Within r2SCAN meta-GGA, tetragonal magnesium zinc oxide (Mg2ZnO3) (P4/nmm) (uniaxial strain ε = +1.5% along [100]) is found to have a directionally averaged lattice thermal conductivity κ_L at room temperature of 13.36 W m⁻¹ K⁻¹, a lattice thermal conductivity κ_⊥ (normal to c) at room temperature of 15.07 W m⁻¹ K⁻¹, a c-axis κ_lat at room temperature of 9.956 W m⁻¹ K⁻¹ and an average lattice thermal conductivity of the isotopically pure crystal at room temperature of 13.70 W m⁻¹ K⁻¹.
Within PET-OMAD-S (machine-learned potential), trigonal SnGe2STe2 (P3m1) (1 GPa) is found to have a directionally averaged lattice thermal conductivity κ_L at room temperature of 1.582 W m⁻¹ K⁻¹, a lattice thermal conductivity κ_⊥ (normal to c) at room temperature of 1.590 W m⁻¹ K⁻¹, a c-axis κ_lat at room temperature of 1.566 W m⁻¹ K⁻¹ and an average lattice thermal conductivity of the isotopically pure crystal at room temperature of 1.591 W m⁻¹ K⁻¹.
Within r2SCAN+D3(BJ), trigonal BTeF (P3m1) (remark: doubtful: two programs disagree under rev-vdW-DF2) is found to have a directionally averaged lattice thermal conductivity κ_L at room temperature of 10.37 W m⁻¹ K⁻¹, a lattice thermal conductivity κ_⊥ (normal to c) at room temperature of 14.91 W m⁻¹ K⁻¹, a c-axis κ_lat at room temperature of 1.285 W m⁻¹ K⁻¹ and an average lattice thermal conductivity of the isotopically pure crystal at room temperature of 10.73 W m⁻¹ K⁻¹.
Within PET-OMat-S (machine-learned potential), tetragonal AlB3N4 (P-4m2) (uniaxial strain ε = +1.5% along [110]) is found to have a directionally averaged lattice thermal conductivity κ_L at room temperature of 187.0 W m⁻¹ K⁻¹, a lattice thermal conductivity κ_⊥ (normal to c) at room temperature of 219.7 W m⁻¹ K⁻¹, a c-axis κ_lat at room temperature of 121.5 W m⁻¹ K⁻¹ and an average lattice thermal conductivity of the isotopically pure crystal at room temperature of 208.8 W m⁻¹ K⁻¹.
Within PET-MAD-S 1.6 (machine-learned potential), Ruddlesden-Popper Ba2SnO4 (I4/mmm) is found to have a directionally averaged lattice thermal conductivity κ_L at room temperature of 5.934 W m⁻¹ K⁻¹ and an average lattice thermal conductivity of the isotopically pure crystal at room temperature of 5.968 W m⁻¹ K⁻¹.
trigonal ordered Cd0.375Zn0.625O (P3m1) was studied in PET-MAD-S 1.6 (machine-learned potential), where its directionally averaged lattice thermal conductivity κ_L at room temperature equals 10.52 W m⁻¹ K⁻¹, its lattice thermal conductivity κ_⊥ (normal to c) at room temperature equals 13.16 W m⁻¹ K⁻¹, its c-axis κ_lat at room temperature equals 5.236 W m⁻¹ K⁻¹ and its average lattice thermal conductivity of the isotopically pure crystal at room temperature equals 11.06 W m⁻¹ K⁻¹.